Simulation summary

CrO3 (space group C2/c) / r2SCAN+rVV10 / K0 20 GPa
WCrAl2 (space group P4mm) / r2SCAN meta-GGA / K0 185 GPa
Pd4Ni3Sn2 (space group C2/m) / PET-OMat-S (machine-learned potential) / K0 156 GPa
AlCu (space group Cmcm) / r2SCAN meta-GGA / K0 128 GPa